Simulation summary

Hf2ZrZnN (Cmcm) was studied in r²SCAN, where its mean interband ε2 from 800 to 2500 nm equals 21.
Within r2SCAN+rVV10, MoSe2(0001) with a MgAg(110) overlayer is found to have a shortest distance across of 2.75 Å and an interface dipole of -0.38 eV.
Ti2OTe2 (No. 139) was studied in r2SCAN+D4, where its theoretical least direct gap equals 0.35 eV.
Within r2SCAN+rVV10, B2SO6 (No. 87) is found to have a density of 2.48 g/cm³ and a cohesive energy of 5.59 eV/atom.
Within r²SCAN, Ni5Al2Si (No. 55) is found to have an elastic constant (C11) of 353 GPa, an elastic constant (C12) of 103 GPa, an elastic constant (C13) of 135 GPa, an elastic constant (C22) of 323 GPa, an elastic constant (C23) of 167 GPa and an elastic constant (C33) of 295 GPa.
Within r2SCAN+rVV10, YScO3(001) with an InGaP2(100) [zincblende (110)] overlayer is found to have a work of separation of 1.51 J/m², a shortest distance across of 1.92 Å and an interface dipole of 1.40 eV.
InAlTe3 (No. 9) was studied in r²SCAN, where its theoretical smallest direct gap equals 1.480 eV.
Mn3Pt12Sn (No. 123) was studied in r²SCAN, where its states at the Fermi level equals 0.70 per eV per atom.
Within r²SCAN, Mg6Pd5Sb (No. 71) is found to have a width of hyperbolic range of 0.00 eV and a mean interband ε2 from 800 to 2500 nm of 43.
Within r2SCAN+U shifted to the HSE06 gap, scheelite-type holmium chromate(V) (remark: 4f levels left out) is found to have a theoretical onset above band gap of 0.46 eV, an onset of direct absorption at 10 per μm of 2.67 eV, a direct absorption at 589 nm of 0.00 per μm and an efficiency of an ideal solar cell 0.5 μm thick by direct absorption of 5.8 %.
MgCdZn3Se5 (No. 160) was studied in vdW-DF-cx, where its theoretical band gap equals 1.0 eV.
The (001) surface plane of cupromolybdite (Cu3Mo2O9) (top layer O, then O and Mo) was studied in r²SCAN, where its moment within spheres of topmost atoms (Cu) equals 0.64 μB.